Simulation summary

C6H12N2O6P2Zn2 (P21/c) / r2SCAN+rVV10 / hole mass (along b) 11 m_e / hole mass (at 9° from [101]) 12 m_e / hole mass (at 18° from [10−1]) 46 m_e
Mn3SBr7 (P3) / r2SCAN+U+rVV10 / hole mass (in the ab plane) 1.3 m_e / hole mass (along c) 3.3 m_e
Cs3Lu2Cl9 (R-3c) / r2SCAN+rVV10 / hole mass (in the ab plane) 5.0 m_e / hole mass (along c) 3.8 m_e
ZrAsO4 (Cm) / r2SCAN / hole mass (at 14° from the normal to the ab plane) 2.6 m_e / hole mass (along b) 4.1 m_e / hole mass (at 14° from a) 7.2 m_e